Simulation summary

| crystal | method | remark | result |
|---|---|---|---|
| Pm-3n Nb3Te(110) on Fm-3m Au(110), fit 3 | r2SCAN+rVV10 | - | work of separation 4.26 J m-2; smallest cross-interface atomic separation 2.68 Å; ΔΦ (Nb3Te relative to Au) -1.35 eV |
| hexagonal LaSeF(10-10) on cubic Si(110) | r2SCAN+rVV10 | - | work of separation 0.74 J m-2; smallest cross-interface atomic separation 1.67 Å; dipole-induced potential shift at the interface -1.42 eV |
| F-43m SiGe(110) on R-3m KPrTe2(10-14) | r2SCAN+rVV10 | - | work of separation 0.66 J m-2; smallest cross-interface atomic separation 2.64 Å; dipole-induced potential shift at the interface 0.88 eV |
| cubic GaP(100) on tetragonal CaGeN2(001) | r2SCAN+rVV10 | - | work of separation 3.15 J m-2; smallest cross-interface atomic separation 1.99 Å; dipole-induced potential shift at the interface 2.54 eV |
| rhombohedral KErS2(0001) on hexagonal ZnS(0001)A [4H polytype] | r2SCAN+rVV10 | - | work of separation 0.224 J m-2; smallest cross-interface atomic separation 3.21 Å; dipole-induced potential shift at the interface -2.23 eV |
| cubic Mo(110) on hexagonal Tc(10-10) | r2SCAN+rVV10 | - | work of separation 5.43 J m-2; smallest cross-interface atomic separation 2.40 Å; ΔΦ (Mo relative to Tc) 0.15 eV |
| hexagonal Li3As(0001) on cubic AlSb(111)A, coincidence cell 2 | r2SCAN+rVV10 | - | work of separation 1.33 J m-2; smallest cross-interface atomic separation 2.48 Å; dipole-induced potential shift at the interface -1.36 eV |
| trigonal HfSe2(0001) on trigonal ZrSe2(0001) | r2SCAN+rVV10 | - | work of separation 0.318 J m-2; smallest cross-interface atomic separation 3.74 Å; dipole-induced potential shift at the interface -0.0360 eV |
| cubic SrHg(110) on rhombohedral InF3(01-12) | r2SCAN+rVV10 | this method failed a lab check: work of separation | work of separation 2.27 J m-2 |
| P63/mmc Co(0001) on P63/mmc CuS(0001) | r2SCAN+rVV10 | - | work of separation 3.13 J m-2; smallest cross-interface atomic separation 2.11 Å; ΔΦ (Co relative to CuS) 1.34 eV |
| tetragonal In(101) on tetragonal CuInSe2(101) | r2SCAN+rVV10 | this method failed a lab check: work of separation | work of separation 0.74 J m-2 |
| tetragonal Pt3Ge(101) on orthorhombic BeO2H2(101) | r2SCAN+rVV10 | this method failed a lab check: work of separation | work of separation 0.567 J m-2 |
| cubic InAs(100) on hexagonal Sc2O2S(0001), coincidence cell 2 | r2SCAN+rVV10 | - | work of separation 0.467 J m-2; smallest cross-interface atomic separation 2.28 Å; dipole-induced potential shift at the interface 0.567 eV |
| tetragonal Sn(100) on hexagonal MoC(10-10) | r2SCAN+rVV10 | - | work of separation 2.06 J m-2; smallest cross-interface atomic separation 2.23 Å; ΔΦ (Sn relative to MoC) -1.27 eV |
| orthorhombic AlInN2(100) [wurtzite (11-20)] on orthorhombic Bi2MoO6(110) | r2SCAN+rVV10 | - | work of separation 1.53 J m-2; smallest cross-interface atomic separation 1.79 Å; dipole-induced potential shift at the interface 0.40 eV |
| W2C(111) (ζ-Fe2N structure) with an In(101) overlayer | r2SCAN+rVV10 | - | work of separation 2.36 J m-2; work of adhesion (capped at twice the metal surface energy) 1.03 J m-2; contact angle (CA) 0 deg; interface spacing 1.64 Å |